Simulation summary

According to r²SCAN+U, FePdSbO6 (P-31c) (at 600 K) has a frequency below which phonons contribute 50% of κL in 100 nm grains of 106 1/cm and a frequency below which phonons contribute 90% of κL in 100 nm grains of 288 1/cm. At the r²SCAN+U level, AgF6MgNi (No. 15) (temp. 300 K) shows a frequency below which phonons contribute 50% of κL in 100 nm grains of 70 1/cm and a frequency below which phonons contribute 90% of κL in 100 nm grains of 196 1/cm. According to r²SCAN+U, AlFeIn2O6 (No. 146) (temp. 300 K) has a frequency below which phonons contribute 50% of κL in 100 nm grains of 88 1/cm and a frequency below which phonons contribute 90% of κL in 100 nm grains of 170 1/cm. At the r2SCAN level, CuEr2O14S2Te2 (No. 2) (temp. 600 K) shows a frequency below which phonons contribute 50% of κL in 100 nm grains of 50 1/cm and a frequency below which phonons contribute 90% of κL in 100 nm grains of 439 1/cm. According to r2SCAN, BN6P3 (No. 14) (temp. 300 K) has a frequency below which phonons contribute 50% of κL in 100 nm grains of 191 1/cm and a frequency below which phonons contribute 90% of κL in 100 nm grains of 382 1/cm. At the r2SCAN level, half-Heusler PdSnTi (temp. 300 K) shows a frequency below which phonons contribute 50% of κL in 100 nm grains of 75 1/cm and a frequency below which phonons contribute 90% of κL in 100 nm grains of 167 1/cm. According to r²SCAN+U, β-CrHO2 (No. 31) (temp. 300 K) has a frequency below which phonons contribute 50% of κL in 100 nm grains of 175 1/cm and a frequency below which phonons contribute 90% of κL in 100 nm grains of 277 1/cm. According to r2SCAN, MnS4Y2 (No. 227) (temp. 600 K) has a frequency below which phonons contribute 50% of κL in 100 nm grains of 54 1/cm and a frequency below which phonons contribute 90% of κL in 100 nm grains of 136 1/cm. According to r2SCAN, BaDy2O5Pd (No. 127) (temp. 300 K) has a frequency below which phonons contribute 50% of κL in 100 nm grains of 81 1/cm and a frequency below which phonons contribute 90% of κL in 100 nm grains of 338 1/cm. According to r²SCAN+U+rVV10, beta-Br3Ti (No. 193) (temp. 300 K) has a frequency below which phonons contribute 50% of κL in 100 nm grains of 70 1/cm and a frequency below which phonons contribute 90% of κL in 100 nm grains of 229 1/cm. According to r²SCAN+rVV10, InSSeY (No. 160) (temp. 300 K) has a frequency below which phonons contribute 50% of κL in 100 nm grains of 67 1/cm and a frequency below which phonons contribute 90% of κL in 100 nm grains of 228 1/cm. At the r2SCAN level, B2BaO5Zn (No. 5) (temp. 300 K) shows a frequency below which phonons contribute 50% of κL in 100 nm grains of 50 1/cm and a frequency below which phonons contribute 90% of κL in 100 nm grains of 127 1/cm.